Simulation summary

At the r2SCAN meta-GGA level, intermetallic La2Ir7Al12 (P-6) shows a colour CIELAB (L*) of 75, a colour CIELAB (a*) of 1, a colour CIELAB (b*) of 3 and a colour CIELAB (C*) of 3.